Simulation summary

LuKCs2F6 (Fm-3m, No. 225)
functional: r²SCAN
formation energy per atom: -3.6 eV atom⁻¹

MoTe3 (P21/c)
functional: HSE06
maximum absolute site-projected moment within Mo spheres: 0.94 μ_B

AuAg3Sc (Cm, No. 8)
functional: r²SCAN
interband part of Im ε(ω) at a photon energy of 3 eV: 12
interband part of Im ε(ω) at a photon energy of 5 eV: 6.6

CuPt3Co2 (P4/mmm, No. 123)
functional: r²SCAN
magnetic moment per atom: 0.9 Bohr magnetons per atom

AlGa3Sb4 (P-43m, No. 215)
functional: r2SCAN+rVV10 shifted to the HSE06 gap
static refractive index n(0): 3.55
electronic dielectric constant: 12.6
589 nm refractive index: 4.59
direct absorption onset at α = 1 μm⁻¹: 1.16 eV
calculated onset–gap separation (E_onset − E_gap): 0.10 eV
direct absorption onset at α = 10 μm⁻¹: 2.18 eV

CsCu2OsCl8 (C2/m)
functional: HSE06
calculated lowest direct bandgap: 0.61 eV

KSbTe2S6 (R3, No. 146)
functional: r2SCAN with spin–orbit coupling
valence-band spin splitting: 20 meV
valence-band spin-splitting strength αv: 0.34 eV Å
spin splitting of the conduction band: 240 meV
conduction-band spin-splitting coefficient α: 1.2 eV Å

CrLiRbO4 (P31c, No. 159), n-type carriers
functional: HSE06 with spin–orbit coupling
remark: The electrons are so heavy that they may hop rather than move in bands, which the calculation assumes
S (600 K, doping 1e+18 cm⁻³): -847 μV/K
S (600 K, doping 1e+19 cm⁻³): -649 μV/K
S (600 K, doping 1e+20 cm⁻³): -450 μV/K
S (600 K, doping 1e+21 cm⁻³): -251 μV/K